Computed values

Within r²SCAN, chalcopyrite CdSiAs2 in I-42d is found to have a softest optical mode frequency at q = 0 (negative if unstable) of 51.05 cm^-1.

the Sr-Pd-Ir-Al compound SrPdIrAl5 in Imm2 was studied in PET-OMat-S (machine-learned potential), where its softest optical mode frequency at q = 0 (negative if unstable) equals 68.93 cm^-1.

antiperovskite Ti3InN (-2% (001) biaxial strain) was studied in GGA-PBEsol, where its softest optical mode frequency at q = 0 (negative if unstable) equals 167.3 cm^-1.

Within r²SCAN, RbAgSnCl6 (rubidium silver tin chloride) in P312 (in the unit cell of CsAgSnCl6) is found to have a softest optical mode frequency at q = 0 (negative if unstable) of 27.25 cm^-1.

K2AlGaTe4 (potassium aluminum gallium telluride) in I-42m was studied in r²SCAN, where its softest optical mode frequency at q = 0 (negative if unstable) equals 60.10 cm^-1, its ε∞ (isotropic average) equals 6.031 and its n∞ (orientational average) equals 2.456.

Cu2Se (copper selenide) in Pn-3m was studied in PET-MAD-S 1.6 (machine-learned potential), where its softest optical mode frequency at q = 0 (negative if unstable) equals -41.04 cm^-1.

Within SevenNet-l3i5 (machine-learned potential), NbVRh2Pt2Zn2 in C222 is found to have a softest optical mode frequency at q = 0 (negative if unstable) of 55.12 cm^-1.

Within vdW-DF3-opt2, Sc3InO (scandium indium oxide) in Pm-3m is found to have a softest optical mode frequency at q = 0 (negative if unstable) of 151.7 cm^-1.

Within GGA-PBEsol, Ba3Fe2PbO9 (barium iron lead oxide) in P-3m1 (remark: not the ground state) is found to have a softest optical mode frequency at q = 0 (negative if unstable) of -200.8 cm^-1.

Within r²SCAN, the Ag-Cu compound Ag2Cu in P4/nmm is found to have a softest optical mode frequency at q = 0 (negative if unstable) of 65.37 cm^-1.

Within GGA-PBEsol, TlTaF6 (thallium tantalum fluoride) in R-3m is found to have a softest optical mode frequency at q = 0 (negative if unstable) of -28.80 cm^-1.

Within SevenNet-0+D3(BJ) (machine-learned potential), SiO2 in I4/m is found to have a softest optical mode frequency at q = 0 (negative if unstable) of 220.0 cm^-1.

Within PET-OMAD-S (machine-learned potential), the Nb-Ir-Pb compound NbIrPb in F-43m is found to have a softest optical mode frequency at q = 0 (negative if unstable) of 157.4 cm^-1, a mean κ_lat (T = 300 K) of 10.21 W/(m K) and an isotropic average of the lattice thermal conductivity tensor at 300 K in the absence of isotopic disorder of 10.24 W/(m K).

YSeI in Pmmn (-3% (001) biaxial strain) was studied in HSE06+D3, where its softest optical mode frequency at q = 0 (negative if unstable) equals 38.63 cm^-1.

Within r²SCAN, K2BaSnI6 in R3 (+0.8% uniaxial strain along [11-20]) is found to have a softest optical mode frequency at q = 0 (negative if unstable) of 28.56 cm^-1.

Within PET-OMat-S (machine-learned potential), Pb4SSe2Te in R3m (+3% biaxial strain in (11-20), no Poisson relaxation) is found to have a softest optical mode frequency at q = 0 (negative if unstable) of 28.88 cm^-1.